Task: estimate the r²SCAN+rVV10 result for triclinic CuAlCOCl4 [P-1, #2].
Answer: elastic constant (C11) 42.2 GPa, elastic constant (C12) 5.5 GPa, elastic constant (C13) 3.6 GPa, elastic constant (C22) 21.2 GPa, elastic constant (C23) 7.1 GPa and elastic constant (C33) 22.4 GPa

Task: estimate the GGA-PBEsol result for monoclinic ZnHg2TeSSe [P21, #4].
Answer: shear modulus (Hill average) 17.74 GPa, Young's modulus (Hill average) 47.94 GPa, Poisson's ratio (Hill average) 0.351, longitudinal speed of sound in a polycrystal 3.271 km/s, transverse speed of sound in a polycrystal 1.565 km/s and elastic Debye temperature 174.8 K